MS2 run on CSi2 (P2/m, #10) finished: density of states within about 0.4 eV of the Fermi level = 0.147 states/eV per atom
DFT (r2SCAN) run on Nb2NiP (P21/m) finished: electrons per atom (filled shells, Nb 4d) = 4.3, band centre from the Fermi level (filled shells, Nb 4d) = -2.63 eV, electrons per atom (filled shells, Ni 3d) = 8.7, band centre from the Fermi level (filled shells, Ni 3d) = -2.60 eV, electrons per atom (filled shells, P 3p) = 3.6, band centre from the Fermi level (filled shells, P 3p) = -5.14 eV
DFT (r2SCAN) run on Ni3Ir (Cmmm, #65) finished: interband ε2 (3 eV) = 13, interband ε2 (5 eV) = 4.8
r2SCAN+SOC run on LiY2Ag (P4/mmm, #123) finished: calculated band gap = 0.00 eV
DFT (r2SCAN) run on Pd7Cu4Au (P-3m1, #164) finished: volume = 14.2 Å³ per atom
DFT (r2SCAN) run on CoTi3Te6 (R-3, #148) finished: mean Bader charge (Co) = 0.41 e, mean Bader charge (Ti) = 1.46 e, mean Bader charge (Te) = -0.80 e
MACE-MPA-0 (machine-learned potential) run on Hf3ZrN4 (Cmmm) finished: shear modulus (Hill average) = 129.3 GPa, Young's modulus (Hill average) = 334.8 GPa, Poisson's ratio (Hill average) = 0.295, longitudinal speed of sound in a polycrystal = 6.083 km/s, transverse speed of sound in a polycrystal = 3.280 km/s, elastic Debye temperature = 478.9 K
r2SCAN+rVV10 run on CaSe(100) grown on BaB2O4(11-20) finished: work of separation = 0.628 J/m², shortest distance across = 2.18 Å, interface dipole = 1.49 eV
SevenNet-l3i5+D3(BJ) (machine-learned potential) run on In6NP4As (R3, #146), (0001)-plane biaxial strain: +2% finished: energy relative to the unstrained cell = 6.482 meV/atom, mean in-plane stress, positive in tension = 2.149 GPa
r2SCAN+rVV10 run on monolayer MoS2 on Ir(111) finished: unrelaxed work of separation = 1.486 J/m², spacing = 2.28 Å, work function of the contact = 5.596 eV, change of vacuum level on adding the sheet = -0.675 eV
r2SCAN+U shifted to the HSE06 gap run on FrMn2O4 (P-1, #2) finished: refractive index at 589 nm (nearly perpendicular to the ab plane) = 1.97, refractive index at 589 nm (at 5° from b) = 2.34, refractive index at 589 nm (along a) = 2.52
r2SCAN+U run on K3Na3CoF8 (R-3m) finished: energy above hull = 47 meV/atom, density = 2.82 g/cm³